Task: estimate the PBEsol result for VZnGa (P6₃/mmc, hexagonal).
Answer: volume 14 Å³/atom

Task: estimate the r2SCAN + spin-orbit coupling result for CaSb2Te4 (R-3m) (remark: The undoped crystal's own electrons and holes change the coefficient by 10 μV/K or more up to 10¹⁸ per cm³ at 600 K and up to 10¹⁹ at 900 K, and the second set's often at heavier doping and lower temperature too. Those values, of which some even have their sign reversed, hang on the gap, and on giving electrons and holes the same relaxation time. r2SCAN usually makes a gap too narrow. HSE06 gives these bands a gap of 0.53 eV).
Answer: undoped Seebeck coefficient with scattering by density of states (300 K) -265 μV/K, undoped Seebeck coefficient with scattering by density of states (600 K) -173 μV/K and undoped Seebeck coefficient with scattering by density of states (900 K) -117 μV/K

Task: estimate the r²SCAN result for Ta4SiC2 (Cmcm).
Answer: bulk modulus 265 GPa

Q: What does r²SCAN give for YScPt₂ (P4/mmm, tetragonal)?
A: The states at the Fermi level per eV per atom of its element (Y 4d) is 0.50, the states at the Fermi level per eV per atom of its element (Sc 3d) is 0.55 and the states at the Fermi level per eV per atom of its element (Pt 5d) is 0.21.